Computed values

DFT-r2SCAN run on monoclinic Ni₄B₃ in C2/c finished: percent change of axes for 1 percent of volume (a) = 0.12, percent change of axes for 1 percent of volume (b) = 0.41, percent change of axes for 1 percent of volume (c) = 0.42
DFT-r2SCAN run on orthorhombic Ti₅Pt in Cmmm finished: states at Fermi level with spin-orbit coupling = 0.72 per eV per atom, cohesive energy with spin-orbit coupling = 5.11 eV/atom
N12 run on CaZnF5 in C2/c, Al substituting for Zn, 1 in 4 finished: density of states within about 0.4 eV of the Fermi level = 0.910 states/eV per atom
r2SCAN+U run on LiCo(SeO4)2 in C2/m finished: volume = 12 Å³/atom
r2SCAN+rVV10 run on monolayer GeS on Al(111) finished: unrelaxed work of separation = 0.572 J/m², spacing = 2.80 Å, work function of the contact = 4.111 eV, change of vacuum level on adding the sheet = 0.101 eV
Boltzmann equation in r2SCAN run on behierite (tantalum borate), temperature: 300 finished: mean lattice thermal conductivity at 300 K by the Boltzmann equation in r2SCAN = 45.96 W/(m K), lattice thermal conductivity in r2SCAN at 300 K in the worst direction = 43.0 W/(m K), ratio of the best direction's lattice thermal conductivity to the worst's at 300 K by the Boltzmann equation in r2SCAN = 1.20, mean width of the phonons, as a share of their frequency, at 300 K by the Boltzmann equation in r2SCAN = 0.65 %, share of the lattice thermal conductivity that is tunnelling between modes at 300 K by the Boltzmann equation in r2SCAN = 1.00 %
DFT-r2SCAN run on orthorhombic CaMn₂Al₁₀ in Cmcm finished: elastic constant (C44) = 59.2 GPa, elastic constant (C55) = 50.9 GPa, elastic constant (C66) = 52.2 GPa
r2SCAN and r2SCAN+rVV10 run on tetragonal Ga₂S₃ (gallium sesquisulfide) in I4₁md finished: largest Pockels coefficient = 1.62 pm/V, largest n3r = 15.8 pm/V, largest n3r over the permittivity along the field = 2.41 pm/V
DFT-r2SCAN run on KBe4P3 in P4/mmm finished: computed least direct gap = 1.29 eV
DFT-r2SCAN run on triclinic In₈W(PF₆)₇F₆ in P1̄, (100) face finished: surface energy = 0.1 J/m2
DFT-r2SCAN run on monoclinic Hf₃CoIn in P2₁/m finished: resistivity times mean free path along worst axis = 50.3 ×10⁻¹⁶ Ω m²
DFT-r2SCAN run on cubic Li₂IrIn in F4̄3m finished: superconducting temperature at other mu star (0.10) = 0.00 K, superconducting temperature at other mu star (0.16) = 0.00 K
r2SCAN and r2SCAN+rVV10 run on orthorhombic Sr(OH)₂·H₂O in Pmc2₁ finished: highest polar longitudinal frequency = 3778 cm-1
r2SCAN+rVV10 run on trigonal SrCd₂Sb₂ in P3̄m1 finished: electrons per atom (filled shells, Cd 4d) = 10, band centre from the valence band top (filled shells, Cd 4d) = -9.21 eV, electrons per atom (filled shells, Sb 5s) = 1.8, band centre from the valence band top (filled shells, Sb 5s) = -9.42 eV, electrons per atom (filled shells, Sb 5p) = 4.7, band centre from the valence band top (filled shells, Sb 5p) = -2.37 eV
r2SCAN with HSE06 band edges run on Li4Ca(BO3)2 in Pnnm, B vacancy finished: transition level above valence band (+2/+1) = 0.50 eV, transition level below conduction band (+2/+1) = 6.18 eV, transition level above valence band (+1/0) = 2.29 eV, transition level below conduction band (+1/0) = 4.39 eV, transition level above valence band (0/-1) = 2.83 eV, transition level below conduction band (0/-1) = 3.85 eV
DFT-r2SCAN run on CaZn3O4 in Cm finished: gap slope with pressure = 16.6 meV/GPa, computed gap slope with log volume = -2.04 eV, computed least direct gap slope with log volume = -2.04 eV, hydrostatic bulk modulus = 123 GPa
DFT-r2SCAN run on tetragonal BaPbO3 in I4/mcm, +2% biaxial strain in the (100) plane, other dimensions held finished: lowest optical phonon at the zone centre (negative if imaginary) = -54.57 cm⁻¹
DFT-r2SCAN run on tetragonal Mg₅STe₄ in I4̄m2 finished: volume = 31 Å³/atom
DFT-HSE06 run on monoclinic Cs₄PbO₄ in P2₁/c finished: computed least direct gap = 3.27 eV, computed band gap with spin-orbit coupling = 3.28 eV, computed least direct gap with spin-orbit coupling = 3.28 eV
DFT-HSE06 run on orthorhombic MgCd₃Te₄ in Pmm2, +2.4% shear strain between [001] and [010] finished: lowest optical phonon at the zone centre (negative if imaginary) = 35.22 cm⁻¹
r2SCAN+rVV10 run on hexagonal K₆InS₄Cl in P6₃mc finished: band centre from the valence band top (filled shells, S 3p) = -0.66 eV, electrons per atom (filled shells, Cl 3p) = 5.8, band centre from the valence band top (filled shells, Cl 3p) = -1.93 eV
r2SCAN+U run on triclinic Sr₅Ca₃Mn₅Ti₃O₂₄ in P1 finished: shear modulus = 101 GPa, Young's modulus = 256 GPa, Poisson ratio = 0.27, density = 5.09 g/cm³, hydrostatic bulk modulus = 186 GPa, universal anisotropy index = 0.23
DFT-r2SCAN run on a-N₅₇.₁₄Si₄₂.₈₆, Cl interstitial (Clᵢ), mean over sites (remark: the same calculation in HSE06 failed its lab check in oxides; a learned potential made the glass) finished: transition level above valence band (+1/0) = 0.58 eV, transition level above valence band (0/-1) = 0.44 eV, transition level above valence band (+1/-1) = 0.51 eV
r2SCAN with spin–orbit coupling run on monoclinic In(TeO₃)Cl in P2₁/c, p-type conduction finished: highest power factor over relaxation time (300 K) = 7.9 ×10¹⁰ W/(m K² s), highest power factor over relaxation time (600 K) = 15 ×10¹⁰ W/(m K² s), highest power factor over relaxation time (900 K) = 23 ×10¹⁰ W/(m K² s)
DFT-r2SCAN run on Yb2Ni12As7 in P-6 finished: volume = 13 Å³/atom
r2SCAN+rVV10 run on a-Si₁₅Sb₃₀Se₅₅ (remark: a learned potential made the glass; this method failed its lab check; its conductivities tend to be low) finished: Allen-Feldman thermal conductivity at 300 K = 0.139 W/(m K), thermal diffusivity at 300 K = 0.111 mm²/s
r2SCAN shifted to the HSE06 gap with spin–orbit coupling run on NaPbIF2 in Cmcm finished: refractive index at long wavelengths = 2.03, electronic permittivity = 4.14, refractive index at 589 nm = 2.13, birefringence at long wavelengths = 0.113, birefringence at 589 nm = 0.151, Abbe number = 14
r2SCAN with HSE06 band edges run on monoclinic AgGeSbO₅ in C2/c, Ge antisite on the Sb site (Ge_Sb), in the growth that favours it most (remark: further charges may be stable) finished: formation energy with Fermi level at valence band top (charge 0) = 1.40 eV, formation energy with Fermi level at valence band top (charge -1) = 2.60 eV
DFT-r2SCAN run on monoclinic MgZn₃O₄ in Cm, neutral Zn vacancy (V_Zn), Zn-rich finished: formation energy = 6.4 eV
DFT-HSE06 run on pyrochlore La2Hf2O7 in Fd-3m, Hf vacancy finished: transition level below conduction band (+4/+3) = 4.71 eV, transition level above valence band (+1/0) = 1.58 eV, transition level below conduction band (+1/0) = 4.40 eV
DFT-r2SCAN run on hexagonal Hf₃NiAu₂Al₃ in P6̄2m finished: nearest neighbours (Ni–Al) = 2.55 Å, nearest neighbours (Au–Al) = 2.62 Å, nearest neighbours (Hf–Ni) = 2.69 Å
DFT-HSE06 run on monoclinic Au₃CoNi₂O₆ in C2/m (remark: not the ground state; doubtful) finished: formation energy = -0.8 eV/atom